Calculated properties

Cu9ScY2 [R-3m, no. 166] was studied in r2SCAN, where its density of states within about 0.4 eV of the Fermi level equals 0.616 states/eV per atom.

Within r2SCAN, Ag_{Fe} (next to 8 Fe) in Fe3Ge [Fm-3m, no. 225] (1 out of 24) is found to have a density of states within about 0.4 eV of the Fermi level of 0.721 states/eV per atom, a spin polarisation near the Fermi level of -45.54 %, a net spin moment of the cell of 51.94 μB and a largest spin moment on one atom of 2.628 μB.

MgHfTiAg [Cmm2] was studied in rev-vdW-DF2, where its density of states within about 0.4 eV of the Fermi level equals 0.707 states/eV per atom.

NbSi [F-43m, no. 216] was studied in LDA, where its density of states within about 0.4 eV of the Fermi level equals 1.056 states/eV per atom.

Al_{Si} (site 7 of 8) in ordered Hf0.375Ti0.625Si [Pm, no. 6] (doped with 12.5% aluminum) was studied in r2SCAN, where its density of states within about 0.4 eV of the Fermi level equals 0.392 states/eV per atom.

Within PBEsol, Co2Ni3Ag [P4/mmm] is found to have a density of states within about 0.4 eV of the Fermi level of 1.065 states/eV per atom, a spin polarisation near the Fermi level of -66.61 %, a highest zone-centre vibration of the computed cell of 282.7 cm⁻¹ and a largest spin moment on one atom of 1.742 μB.

Bi_{Sn} in CrO2Sn [P6_3/mmc, no. 194] (1 out of 8) was studied in r2SCAN, where its density of states within about 0.4 eV of the Fermi level equals 0.110 states/eV per atom, its spin polarisation near the Fermi level equals 3.28 %, its net spin moment of the cell equals 23.76 μB and its largest spin moment on one atom equals 2.637 μB.

FeMn4 [I4/m, no. 87] (pressurized to 8 GPa) was studied in r2SCAN, where its density of states within about 0.4 eV of the Fermi level equals 0.847 states/eV per atom, its highest zone-centre vibration of the computed cell equals 313.1 cm⁻¹ and its largest spin moment on one atom equals 3.218 μB.

Within LDA, As12LaOs4 [Im-3, no. 204] (pressurized to 6 GPa) is found to have a density of states within about 0.4 eV of the Fermi level of 0.563 states/eV per atom.

AlAuZn [P4/nmm, no. 129] (3/3 superlattice) was studied in LDA, where its density of states within about 0.4 eV of the Fermi level equals 0.336 states/eV per atom.

Within LDA, Bi_{Sb} (4-fold site) in GeLa2Ni4Sb3 [P-4m2, no. 115] (1 out of 12) is found to have a density of states within about 0.4 eV of the Fermi level of 0.548 states/eV per atom.

Within r2SCAN, SrMgInAl2 [Imm2] is found to have a density of states within about 0.4 eV of the Fermi level of 0.248 states/eV per atom.

Within HSE06, Ta8N [P42/mnm] is found to have a density of states within about 0.4 eV of the Fermi level of 0.617 states/eV per atom.

Within PBEsol, In6La [P4/nbm, no. 125] (remark: doubtful) is found to have a density of states within about 0.4 eV of the Fermi level of 0.270 states/eV per atom.

Within LDA, PdGa5 [I4/mcm] is found to have a density of states within about 0.4 eV of the Fermi level of 0.265 states/eV per atom.

Within HSEsol, Cr3Ge2Mn5Si2W4 [Fmm2, no. 42] is found to have a density of states within about 0.4 eV of the Fermi level of 0.497 states/eV per atom.

Neutral Ta_{W} in Ta5W2 [R-3m, no. 166] (28-atom supercell) was studied in HISS, where its density of states within about 0.4 eV of the Fermi level equals 0.741 states/eV per atom.

Within PBEsol, Y_{Ca} (16-fold site) in Ca3Ni7Si2 [C2/m, no. 12] (1 out of 9) is found to have a density of states within about 0.4 eV of the Fermi level of 0.569 states/eV per atom.

Within r2SCAN+D3(BJ)-ATM, Cd_{Al} in Al2Mo5Ti [P-4m2, no. 115] (1 out of 8) is found to have a density of states within about 0.4 eV of the Fermi level of 0.651 states/eV per atom.

Within r2SCAN, Fe7InC2 [Fm-3m] is found to have a density of states within about 0.4 eV of the Fermi level of 0.666 states/eV per atom, a spin polarisation near the Fermi level of -55.73 %, a shear modulus (Hill average) of 73.76 GPa, a Young's modulus (Hill average) of 193.1 GPa, an elastic constant C11 of 301.3 GPa and an elastic constant C12 of 101.8 GPa.

Within vdW-DF2, MoTe4Ti [P-3m1, no. 164] is found to have a density of states within about 0.4 eV of the Fermi level of 0.376 states/eV per atom.

Within HISS, LaPt8Sr3 [Cm, no. 8] is found to have a density of states within about 0.4 eV of the Fermi level of 0.503 states/eV per atom.

Neutral Cu_{Zn} in Cu7Zn [Fm-3m, no. 225] (32-atom supercell) was studied in HSE06, where its density of states within about 0.4 eV of the Fermi level equals 0.222 states/eV per atom.

Within optB88-vdW, Au2CuNi3Sn2 [Pm, no. 6] is found to have a density of states within about 0.4 eV of the Fermi level of 0.558 states/eV per atom.